DFT results

chalcopyrite Ga2AsP (I-42d)
functional: r2SCAN+SOC
undoped a-axis Seebeck coefficient at 900 K: -369 uV/K
intrinsic c-axis thermopower at 900 K: -309 uV/K